Computed values

We ran PBEsol+DMFT on MnMg4Se4Te (space group #82) and found that its largest local d moment surviving at long times in the paramagnet is 4.809 μB and its max. instantaneous d moment is 4.829 μB.
We ran PBEsol+DMFT on Fe15Pt (space group #221) (-1% strain applied along the [001] axis) and found that its largest local d moment surviving at long times in the paramagnet is 1.852 μB and its max. instantaneous d moment is 2.389 μB.
When Pd5Co3 (space group #10) is calculated with PBEsol+DMFT (remark: not the ground state), the largest local d moment surviving at long times in the paramagnet is 1.858 μB and the max. instantaneous d moment is 1.989 μB.
We ran PBEsol+DMFT on VFeP2O8F2 (space group #2) and found that its largest local d moment surviving at long times in the paramagnet is 4.690 μB and its max. instantaneous d moment is 4.719 μB.
We ran PBEsol+DMFT on Cr2Co3Sn2 (space group R3m) (-1% biaxial strain in the (0001) plane) and found that its largest local d moment surviving at long times in the paramagnet is 3.282 μB and its max. instantaneous d moment is 3.588 μB.
When NiPtSi (space group #216) (lattice fixed to that of PtPdSi) is calculated with PBEsol+DMFT, the largest local d moment surviving at long times in the paramagnet is 0.100 μB, the max. instantaneous d moment is 0.992 μB and the quasi-particle mass in units of the bare band mass is 1.269.
When Zr_Nb in NbTaCr2C4 (space group #166) (1 in every 4 substituted) is calculated with PBEsol+DMFT, the largest local d moment surviving at long times in the paramagnet is 1.102 μB and the max. instantaneous d moment is 2.154 μB.
We ran PBEsol+DMFT on Ga2AuRh4Fe (space group #123) (+1.5% equibiaxial strain in (001)) and found that its largest local d moment surviving at long times in the paramagnet is 2.917 μB and its max. instantaneous d moment is 3.064 μB.
We ran PBEsol+DMFT on Co8Fe (space group #139) (-2% strain applied along the [110] axis) and found that its largest local d moment surviving at long times in the paramagnet is 1.684 μB, its max. instantaneous d moment is 2.339 μB and its quasi-particle mass in units of the bare band mass is 2.286.
We ran PBEsol+DMFT on V2Zr2C3N (space group #12) and found that its largest local d moment surviving at long times in the paramagnet is 0.163 μB, its max. instantaneous d moment is 1.761 μB and its quasi-particle mass in units of the bare band mass is 1.220.
We ran PBEsol+DMFT on AlRuNi2C (space group P4/mmm) and found that its largest local d moment surviving at long times in the paramagnet is 0.111 μB, its max. instantaneous d moment is 1.487 μB and its quasi-particle mass in units of the bare band mass is 1.217.
We ran PBEsol+DMFT on IrTiO4 (space group #65) and found that its largest local d moment surviving at long times in the paramagnet is 0.000 μB, its max. instantaneous d moment is 1.157 μB and its quasi-particle mass in units of the bare band mass is 1.004.
We ran PBEsol+DMFT on TiZr3N (space group #221) and found that its largest local d moment surviving at long times in the paramagnet is 0.437 μB, its max. instantaneous d moment is 1.694 μB and its quasi-particle mass in units of the bare band mass is 1.216.
We ran PBEsol+DMFT on NiIr2Zr (space group #123) and found that its largest local d moment surviving at long times in the paramagnet is 0.132 μB and its max. instantaneous d moment is 1.067 μB.
We ran PBEsol+DMFT on Ni4Co5 (space group #139) and found that its largest local d moment surviving at long times in the paramagnet is 0.944 μB, its max. instantaneous d moment is 1.651 μB and its quasi-particle mass in units of the bare band mass is 2.426.
When Co2MnCrZr2 (space group #63) (+3% equibiaxial strain in (100)) is calculated with PBEsol+DMFT, the largest local d moment surviving at long times in the paramagnet is 1.307 μB, the max. instantaneous d moment is 2.397 μB and the quasi-particle mass in units of the bare band mass is 1.827.
When Na_Fe in α-FeSi2 (5.56% Na doping) is calculated with PBEsol+DMFT, the largest local d moment surviving at long times in the paramagnet is 0.239 μB and the max. instantaneous d moment is 1.605 μB.
When HfMnIr2Co2Ga2 (space group P-4m2) is calculated with PBEsol+DMFT, the largest local d moment surviving at long times in the paramagnet is 3.422 μB and the max. instantaneous d moment is 3.609 μB.
When GaMnGe (space group #129) is calculated with PBEsol+DMFT, the largest local d moment surviving at long times in the paramagnet is 1.841 μB and the max. instantaneous d moment is 2.534 μB.
We ran PBEsol+DMFT on ZrCoAs (space group F-43m) and found that its largest local d moment surviving at long times in the paramagnet is 0.045 μB and its max. instantaneous d moment is 1.352 μB.
When CdI2-type VI2 is calculated with PBEsol+DMFT, the largest local d moment surviving at long times in the paramagnet is 3.022 μB and the max. instantaneous d moment is 3.115 μB.
When Ca4RuO6 (space group R-3c) (-2.4% uniaxial strain along [0001], other dimensions held) is calculated with PBEsol+DMFT, the largest local d moment surviving at long times in the paramagnet is 1.663 μB and the max. instantaneous d moment is 2.034 μB.
We ran PBEsol+DMFT on alpha-MoB2 (space group P6/mmm) (-1.5% biaxial strain in the (11-20) plane) and found that its largest local d moment surviving at long times in the paramagnet is 0.151 μB, its max. instantaneous d moment is 1.740 μB and its quasi-particle mass in units of the bare band mass is 1.132.
We ran PBEsol+DMFT on NiPdGe2 (space group #11) (-3.6% strain applied along the [001] axis) and found that its largest local d moment surviving at long times in the paramagnet is 0.029 μB, its max. instantaneous d moment is 0.986 μB and its quasi-particle mass in units of the bare band mass is 1.107.